{"compound": "Ag3BiSe4", "space_group": "C2/m, No. 12", "system": "(4 2 -1) slab", "method": "r2SCAN", "surface energy [J/m²]": 0.35}
{"compound": "ZrTi2Pt3Si3", "space_group": "P3m1", "system": "(11-20) surface, 8.4 Å film", "method": "TM", "remark": "doubtful: it includes the strain energy of another functional's geometry", "surface energy [J/m²]": 2.33}
{"compound": "Pr2BiO2", "space_group": "I4/mmm, No. 139", "system": "(1 0 2) slab", "method": "r2SCAN", "surface energy [J/m²]": 0.79}
{"compound": "TiRuIrAl", "space_group": "F-43m, No. 216", "system": "(1 1 0) slab, 12.8 Å thin film", "method": "PBEsol", "surface energy [J/m²]": 2.85}
{"compound": "PdSiS3", "space_group": "C2/m, No. 12", "system": "(2 0 1) slab", "method": "r2SCAN+rVV10", "surface energy [J/m²]": 0.19}
{"compound": "Mn2Ni3Si", "space_group": "P63/mmc", "system": "(11-22) surface", "method": "r2SCAN", "surface energy [J/m²]": 2.19}
{"compound": "hexagonal InGaO3", "space_group": "P63/mmc", "system": "(10-11) surface", "method": "r2SCAN", "surface energy [J/m²]": 1.42}
{"compound": "Dy4NiZn", "space_group": "F-43m, No. 216", "system": "(3 3 1) slab, spin-paired calculation", "method": "r2SCAN", "surface energy [J/m²]": 1.23}
{"compound": "Ni3PdSi4", "space_group": "P2_1/m, No. 11", "system": "(0 0 1) slab, terminated by Si over Ni", "method": "r2SCAN", "surface energy [J/m²]": 1.68}
{"compound": "MnFe4", "space_group": "R-3m, No. 166", "system": "(0001) slab, 8.0 Å thin film", "method": "HSE06", "remark": "doubtful: it includes the strain energy of another functional's geometry", "surface energy [J/m²]": 2.35}
{"compound": "CuGaTeSe", "space_group": "Cc", "system": "(20-1) surface", "method": "r2SCAN", "surface energy [J/m²]": 0.38}
{"compound": "MnCo", "space_group": "P-3m1, No. 164", "system": "(10-10) slab, 8.5 Å thin film", "method": "PET-OMat-S (machine-learned potential)", "surface energy [J/m²]": 2.51}
{"compound": "La2Au4Ag3", "space_group": "Fmmm, No. 69", "system": "(0 0 1) slab, 7.2 Å thin film", "method": "HSE12", "remark": "doubtful: it includes the strain energy of another functional's geometry", "surface energy [J/m²]": 0.83}
{"compound": "Ba2GeAs2", "space_group": "P21/c", "system": "(11-1) surface, ending in As over Ba", "method": "r2SCAN+rVV10", "surface energy [J/m²]": 0.62}
{"compound": "Er2Ti2O7", "space_group": "Fd-3m", "system": "(111) surface", "method": "r2SCAN", "remark": "may be polar", "surface energy [J/m²]": 1.57}
{"compound": "Ca2Nd2O3N", "space_group": "R-3m, No. 166", "system": "(01-15) slab", "method": "r2SCAN", "surface energy [J/m²]": 1.10}
{"compound": "Ca2Cu3Zn8Al6", "space_group": "P-1, No. 2", "system": "(1 1 1) slab", "method": "r2SCAN", "surface energy [J/m²]": 1.10}
{"compound": "SrMg2Ga2N4", "space_group": "Cm, No. 8", "system": "(3 0 -1) slab", "method": "r2SCAN", "remark": "may be polar", "surface energy [J/m²]": 1.30}
{"compound": "Po2Te3", "space_group": "R-3m, No. 166", "system": "(11-26) slab", "method": "r2SCAN+rVV10", "surface energy [J/m²]": 0.36}
{"compound": "CaCo4Sn6", "space_group": "I-42m, No. 121", "system": "(0 0 1) slab, 9.3 Å thin film", "method": "r2SCAN+rVV10", "surface energy [J/m²]": 1.28}
{"compound": "Ca3PdAg2", "space_group": "P4/mmm, No. 123", "system": "(1 0 3) slab, terminated by Ca3PdAg2 over Ca3PdAg2", "method": "r2SCAN", "surface energy [J/m²]": 0.66}
{"compound": "TaIrAs", "space_group": "Pnma", "system": "(110) surface", "method": "r2SCAN", "surface energy [J/m²]": 0.83}
{"compound": "beta-Ti3Au", "space_group": "Pm-3n", "system": "(110) surface, ending in half a plane of Au over Ti", "method": "r2SCAN", "surface energy [J/m²]": 2.31}
{"compound": "MoRhP", "space_group": "Pnma", "system": "(100) surface", "method": "r2SCAN", "surface energy [J/m²]": 2.25}
{"compound": "HfAu5", "space_group": "Cmmm, No. 65", "system": "(0 1 0) slab, 12.0 Å thin film", "method": "r2SCAN+D3(BJ)", "surface energy [J/m²]": 1.40}
{"compound": "In8Al", "space_group": "I4/mmm", "system": "(100) surface, 15.2 Å film", "method": "LDA", "remark": "doubtful: it includes the strain energy of another functional's geometry", "surface energy [J/m²]": 0.56}
{"compound": "MgSiAsP", "space_group": "I212121", "system": "(013) surface", "method": "r2SCAN+rVV10", "surface energy [J/m²]": 0.98}
{"compound": "Zr3O", "space_group": "R-3c, No. 167", "system": "(01-12) slab", "method": "PBEsol", "surface energy [J/m²]": 2.03}
{"compound": "Na2YbMgS3", "space_group": "Pnma, No. 62", "system": "(1 0 3) slab", "method": "r2SCAN", "surface energy [J/m²]": 0.63}
{"compound": "MgMnS2", "space_group": "P-4m2, No. 115", "system": "(1 1 3) slab", "method": "r2SCAN", "surface energy [J/m²]": 0.82}
{"compound": "NiCuAs2", "space_group": "P-3m1", "system": "(01-11) surface, no spin", "method": "r2SCAN", "surface energy [J/m²]": 0.83}
{"compound": "Ni2SiO4", "space_group": "Fd-3m", "system": "(100) surface", "method": "r2SCAN+U", "remark": "may be polar", "surface energy [J/m²]": 2.41}